Task: estimate the r²SCAN+rVV10 result for orthorhombic Ba2GdInSe5 (space group Cmc21, #36).
Answer: largest spin moment within a sphere 6.98 μB and best other order less best altermagnet -0.9 meV per magnetic atom